Simulation summary

formula; space group; method; remark; total energy with respect to the P4mm-ordered phase [meV per atom]
LuScNb2Si2; P2_1/m, no. 11; PET-OMAD-S (machine-learned potential); doubtful: the cells may differ in a second way, such as a distortion that only some of them made, so their differences needn't come from the stated change; -3.310